Simulation summary

crystal	symmetry	theory	constant-volume heat capacity C_V at 298 K (MLIP, harmonic approximation) [J/(mol K)]
AlLu3O6	R-3	a learned potential, harmonic, at constant volume, without any electrons' part, on a structure that the potential relaxed and DFT didn't	190